Simulation summary

According to DFT-r2SCAN, LuO2Rb (space group R-3m, no. 166) (at 600 K) has a phonon frequency below which 50% of the heat is carried for a grain size of 100 nm of 91 cm-1 and a phonon frequency below which 90% of the heat is carried for a grain size of 100 nm of 171 cm-1.
According to r2SCAN+rVV10, Rb2K2CdAs2 (space group R-3m) has an elastic stiffness constant C11 of 27.2 GPa, an elastic stiffness constant C12 of 9.7 GPa, an elastic stiffness constant C13 of 8.9 GPa, an elastic stiffness constant C33 of 38.6 GPa, an elastic stiffness constant C44 of 3.8 GPa and an elastic stiffness constant C14 of -1.2 GPa.
At the r2SCAN+D3(BJ) level, arsenic(III) sulfide (space group P-1, no. 2) (+2% biaxial strain in the (001) plane, other dimensions held) shows a hole effective mass (harmonic mean over directions) of 1.319 m_0, an energy difference ΔE with respect to the unstrained lattice of 3.361 meV atom⁻¹ and a mean in-plane stress (negative in compression) of 1.124 GPa.
At the r2SCAN+U level, Cr4O20Si3Ti5 (space group C2, no. 5) shows a cell volume per atom of 11.5 Å^3/atom.
At the HLE16 level, NbO10V3 (space group P1, no. 1) shows an ε_∞ (isotropic average) of 4.322 and a directionally averaged long-wavelength refractive index of 2.079.
According to DFT-r2SCAN, the neutral In vacancy in In4LaPd (space group Cmcm, no. 63) (site 4c at 0 0.57 0.25, In-rich) has an E_form of 1.06 eV.
At the r2SCAN+U level, MnO24P6V3 (space group P1, no. 1) shows a magnetisation μ_0M of 0.11 T.
At the PET-OMAD-S+D3(BJ) (machine-learned potential) level, BiSSbTe2 (space group Cm, no. 8) shows a lowest zone-centre optic mode frequency (negative when imaginary) of 37.66 cm-1.
According to DFT-r2SCAN, AgScO2 (space group P63/mmc) has a K/μ of 3.46, a longitudinal speed of sound of 5.83 km/s, a transverse wave speed c_T of 2.66 km/s, an average sound velocity of 3.00 km/s, a Debye temperature θ_D of 373 K and a minimum phonon thermal conductivity of 1.1 W/(m·K).
At the r2SCAN+rVV10 with HSE06 band edges level, InAs (110) (F-43m) on top of Cu2ZnGeS4 (110) (I-42m) shows a valence band discontinuity ΔE_v (positive if higher in InAs) of 0.81 eV and a conduction band discontinuity ΔE_c (positive if higher in InAs) of -0.56 eV.
At the TASK level, BeCdSe2 (space group Pna21, no. 33) shows a calculated band gap E_g of 3.35 eV.
According to r2SCAN+rVV10, amorphous boron silicon calcium oxide (Si/(B+Si+Ca) = 0.32, Ca/(B+Si+Ca) = 0.31) (remark: a learned potential made the glass) has a compressional wave velocity of 5.76 km/s and a transverse sound velocity of 3.08 km/s.
At the DFT-r2SCAN level, EuZn2 (space group Imma, no. 74) shows a bulk modulus of 47 GPa.
At the DFT-PBEsol level, the (116) surface of KBaCu2Te4 (space group I4mm) shows a surface energy of 0.35 J m⁻².
According to DFT-r2SCAN, Cd2HO5P (space group P-1, no. 2) has an E_form of -1.80 eV/atom.
According to PBEsol+U, rutile vanadium dioxide (remark: has imaginary modes; without LO-TO splitting) has a maximum zone-center phonon frequency (no LO-TO splitting) of 799 cm-1. As measured, VO2 (low-temperature phase, P21/c) has a highest zone-centre phonon of 710 cm⁻¹ (infrared-active, E perpendicular to a_m, infrared spectroscopy).
According to HSE06 with spin–orbit coupling, holes in S3SnSr2 (space group Immm, no. 71) has a Seebeck coefficient α for a doping density of 1e+18/cm³ at 600 K of 686 uV/K, a Seebeck coefficient α for a doping density of 1e+19/cm³ at 600 K of 487 uV/K, a Seebeck coefficient α for a doping density of 1e+20/cm³ at 600 K of 289 uV/K and a Seebeck coefficient α for a doping density of 1e+21/cm³ at 600 K of 90 uV/K.
At the DFT-r2SCAN level, a complex of an Y substitutional on Zr and the O vacancy in ordered Hf0.5Zr0.5O2 (space group Pc, no. 7) (an ordered alloy) shows a metastable (-/2-) charge transition level above the VBM of 4.49 eV and a metastable (2-/3-) charge transition level above the VBM of 4.43 eV.
According to r2SCAN with HSE06 band edges, Mg vacancy in MgZrIrIn (space group F-43m) (in the growth that favours it most) (remark: further charges may be stable) has a formation energy (E_F = E_g/2) of -0.50 eV.
According to DFT-r2SCAN, ordered Ba1.5Sr1.5Au2 (space group Amm2, no. 38) has a shortest Au–Au distance of 3.27 Å, a shortest Sr–Au bond length of 3.27 Å and a shortest Ba–Au bond length of 3.42 Å.
At the DFT-r2SCAN level, Ca2Ge4Ni3Pd (space group P-4m2, no. 115) shows a bulk modulus of 105 GPa.
At the r2SCAN+rVV10 level, AsKSe2 (space group Cc, no. 9) shows a m_h* (8° from a*) of 1.9 m_0, a m_h* (∥ b) of 4.8 m_0 and a m* of holes at 8° from the c-axis of 9.8 m_0.
At the DFT-r2SCAN level, Al2HfLaPd4 (space group P-6m2, no. 187) shows a density of states at the Fermi energy including spin-orbit interaction of 0.68 per eV per atom.
According to DFT-HSE06, RbAgPbF6 (space group P312) has a calculated band gap E_g of 3.39 eV.
According to WC, AgScSnZn (space group Pmmm, no. 47) (remark: doubtful: it includes the strain energy of another functional's geometry) has an E_form of -0.38 eV/atom.
According to DFT-r2SCAN, the AlN (000-1)/Zr5Si3 interface has an interfacial energy of 2.13 J m⁻².
According to DFT-r2SCAN, AlAsIn5P5 (space group P3m1, no. 156) has a lowest zone-centre optic mode frequency (negative when imaginary) of 34.70 cm-1, an average κ_L at 300 K of 24.01 W/(m·K), a κ_lat ⊥ c at 300 K of 27.98 W/(m·K) and an orientation-averaged phonon thermal conductivity at 300 K for isotopically pure material of 24.09 W/(m·K).
According to DFT-r2SCAN, F7Fr3Sr2 (space group I4/mmm, no. 139) has an average Bader volume of Fr of 40.9 Å³, an average Bader volume of Sr of 16.4 Å³ and an average Bader volume of F of 17.9 Å³.
At the DFT-PBEsol level, Cu2GeS2Se (space group Imm2, no. 44) (+0.5% biaxial strain in the (001) plane) (remark: without LO-TO splitting) shows a maximum zone-center phonon frequency (no LO-TO splitting) of 373 cm-1.
According to r2SCAN+U, NaNiGaF6 (space group P42nm) has a net magnetization of 0.00 Bohr magnetons per atom.
At the DFT-PBEsol level, Ba3Lu4O9 (space group R32, no. 155) (+1.8% shear strain between [11-20] and [1-100]) (remark: without LO-TO splitting) shows a maximum zone-center phonon frequency (no LO-TO splitting) of 677 cm-1.
At the r2SCAN with spin–orbit coupling level, holes in BiO6PtSb (space group P-31c, no. 163) shows a Seebeck coefficient α for a doping density of 1e+18/cm³ at 600 K of 738 uV/K, a Seebeck coefficient α for a doping density of 1e+19/cm³ at 600 K of 539 uV/K, a Seebeck coefficient α for a doping density of 1e+20/cm³ at 600 K of 341 uV/K and a Seebeck coefficient α for a doping density of 1e+21/cm³ at 600 K of 144 uV/K.